We ran DFT (LDA) on Cs2SeI4 (I4/mmm, tetragonal) and found that its volume of the conventional unit cell (Z = 2) is 636.7 Å³ and its volume per atom is 45.48 Å³.

When BiSc3S6 (Fdd2) is calculated with r2SCAN+rVV10, the cell volume V is 1810 Å³, the number of atoms in the cell is 80 and the volume per atom is 22.62 Å³.

When CsHoF4 (C2/m, monoclinic) is calculated with r2SCAN+rVV10, the volume of the unit cell is 469.4 Å³ and the number of atoms in the cell is 24.

We ran rVV10 on C2H4N2Te2 (P21/c, monoclinic) and found that its unit cell volume is 317.2 Å³ and its number of formula units Z is 2.

We ran DFT (PBE) on Na2FBr (Pmmn, orthorhombic) and found that its unit-cell volume (Z = 2) is 162.2 Å³.

When HfNbN2 (P4/mmm, tetragonal) is calculated with DFT (PBE), the volume of the conventional unit cell is 45.41 Å³ and the number of atoms in the cell is 4.

When RbSbF6 (R-3) is calculated with DFT (PBEsol), the volume of the conventional unit cell (hexagonal axes) is 395.7 Å³ and the number of formula units Z is 3.

We ran r2SCAN+U+rVV10 on Pb5Mn3Cl16 (Cm, monoclinic) and found that its unit-cell volume (48 atoms) is 1401 Å³ and its volume per atom is 29.19 Å³.

When vysotskite (PdS) is calculated with MACE-MPA-0 (machine-learned potential), the unit cell volume (16 atoms) is 288.0 Å³.

When TlLiMg3O4 (Cm, monoclinic) is calculated with HISS, the cell volume (18 atoms) is 225.4 Å³.

We ran DFT (r2SCAN) on ScRu2B2 (I4/mmm, tetragonal) and found that its volume of the conventional unit cell (10 atoms) is 134.3 Å³ and its volume per atom is 13.43 Å³.

When Li24CuZn7P4 (P3m1, trigonal) is calculated with DFT (r2SCAN), the conventional cell volume (36 atoms) is 498.2 Å³ and the volume per atom is 13.84 Å³.